Simulation summary

| Crystal | Space group | Case | measured | Functional | Remark | Result |
|---|---|---|---|---|---|---|
| Ca5Ti3Ta4N12 | P-3m1 | - | - | r2SCAN | - | density 7.45 g/cm³; cohesive energy 6.28 eV/atom; states at Fermi level 0.298 per eV per atom |
| SrZnIn₂Sn | I4mm | - | - | HSE06 | - | density of states within about 0.2 eV of the Fermi level 0.208 states/eV per atom |
| Ca₃Zr₂O₇ | Cmcm | - | - | r2SCAN+rVV10 | - | magnetic moment 0.00 μB per atom |
| strontium carbonate | R3m | - | - | SCAN | - | calculated band gap 5.07 eV |
| 4H-carborundum | - | defect pair of fluorine incorporated on the carbon sublattice and beryllium incorporated on the silicon sublattice | - | HSE06 | - | metastable transition level above valence band (+1/0) 2.08 eV; metastable transition level below conduction band (+1/0) 1.06 eV; metastable transition level above valence band (0/-1) 1.90 eV; metastable transition level below conduction band (0/-1) 1.24 eV |
| KPdAs | C2/m | - | - | r2SCAN+rVV10 | - | formation energy -0.50 eV per atom |
| Y₂Ir₂Zn | Immm | - | - | PBEsol | - | density of states within about 0.2 eV of the Fermi level 0.500 states/eV per atom; shear modulus (Hill average) 44.34 GPa; Young's modulus (Hill average) 119.7 GPa; Drude plasma energy (mean over directions) 3.911 eV; resistivity times mean free path, ρλ (mean over directions) 16.27 10⁻¹⁶ Ω m²; Poisson's ratio (Hill average) 0.350 |
| C₁₂H₈Br₂AuN₄ | P1̄ | - | - | MS-PBEl | doubtful: the average over energy may be far from the value at the Fermi level itself, and can even change the other way | density of states within about 0.4 eV of the Fermi level 0.104 states/eV per atom |
| strontium disulfide | I4/mcm | (1 0 1)-oriented surface, a half-occupied layer of Sr termination above S, from the bulk band edges | - | r2SCAN | - | surface electron affinity 1.93 eV |
| Sr2AlNbO6 | Fm-3m | +0.8% uniaxial strain along [110] | - | PBEsol | - | calculated smallest direct gap 3.020 eV |
| trithorium tetranitride | R3̄m | - | a = 3.87, c = 27.39 Å (hexagonal) | r2SCAN | - | lattice constant a 3.874 Å; lattice constant c 27.47 Å |
| LiAgSb₂Se₄ | P2/m | - | - | r2SCAN shifted to the HSE06 gap | - | refractive index at long wavelengths 4.20; electronic permittivity 17.7; refractive index at 589 nm 5.84; birefringence at long wavelengths 0.294; birefringence at 589 nm 1.136; onset of direct absorption at 1 per μm 1.13 eV |
| Fm-3m Pb(110) on I41/amd SrCu2O2(100) | - | - | - | r2SCAN+rVV10 | this method failed a lab check: work of separation | work of separation 0.815 J/m² |
| BaPu(AsO₄)₂ | C2/m | - | - | r2SCAN | - | volume 16.5 Å³ per atom |
| La₃AuN | Ima2 | - | - | r2SCAN+rVV10 | - | states at the Fermi level per eV per atom of its element (La 5d) 0.77; states at the Fermi level per eV per atom of its element (La 4f) 0.065; states at the Fermi level per eV per atom of its element (Au 5d) 0.10; states at the Fermi level per eV per atom of its element (N 2p) 0.057 |
| Ca₉Te₂SeC₉ | P6̄2m | - | - | r2SCAN | - | volume 20.1 Å³ per atom |
| LaPdBi | F4̄3m | - | - | Boltzmann equation in r2SCAN | - | share of the lattice thermal conductivity that is tunnelling between modes at 300 K by the Boltzmann equation in r2SCAN 2.00 %; ratio of the best direction's lattice thermal conductivity to the worst's at 300 K by the Boltzmann equation in r2SCAN 1.00; lattice thermal conductivity in its worst direction at 300 K by the Boltzmann equation in r2SCAN 2.67 W/(m K); mean width of the phonons, as a share of their frequency, at 300 K by the Boltzmann equation in r2SCAN 1.30 %; mean lattice thermal conductivity in r2SCAN at 300 K 2.7 W/(m K) |
| Sr2Pd3CuGe4 | P-4m2 | - | - | r2SCAN | - | field gradient Vzz (Sr) 1.64 ×10²¹ V/m²; field gradient's asymmetry (Sr) 0.27; quadrupole coupling size (Sr) 12.1 MHz; highest NQR line (Sr) 2.01 MHz; field gradient Vzz (Cu) 1.03 ×10²¹ V/m²; field gradient's asymmetry (Cu) 0.00 |
| orthorhombic ruthenium diarsenide (101) on titanium dioxide (110) [P4₂/mnm] | - | - | - | r2SCAN+rVV10 | - | work of separation 0.95 J/m²; shortest distance across 1.88 Å; interface dipole -0.12 eV |
| Sr2Sn(OH)8 | P21/c | - | - | r2SCAN+rVV10 | - | elastic constant (C44) 33.4 GPa; elastic constant (C55) 26.9 GPa; elastic constant (C66) 31.5 GPa; elastic constant (C15) -2.6 GPa; elastic constant (C25) 13.7 GPa; elastic constant (C35) 9.9 GPa |
| YPdAs | P6̄2m | - | - | r2SCAN | - | formation energy -1.29 eV per atom |
| Sr6Sb2N | P21/c | - | - | r2SCAN+rVV10 | - | plasma frequency 2.04 eV; rms Fermi velocity 3.41 ×10⁵ m/s; resistivity times mean free path 43.1 ×10⁻¹⁶ Ω m²; lowest plasma frequency 1.91 eV; highest plasma frequency 2.15 eV; resistivity times mean free path along best axis 38.8 ×10⁻¹⁶ Ω m² |
| K₃LiPa₂S₆ | C2/m | - | - | r2SCAN+rVV10 | - | field gradient Vzz (Li) 0.031 ×10²¹ V/m²; field gradient's asymmetry (Li) 0.27; quadrupole coupling size (Li) 0.030 MHz; highest NQR line (Li) 0.015 MHz |
| CsNaMgO₂ | C2/c | - | - | r2SCAN-L | doubtful | hole mass (harmonic mean over directions) 3.612 m_e |